Computed values

compound & space group & theory & cell volume V (Z = 2) [Å³] \\
\hline
Mg₂TiSiO₆ & Cm, No. 8 & DFT-PBE & 201.9 \\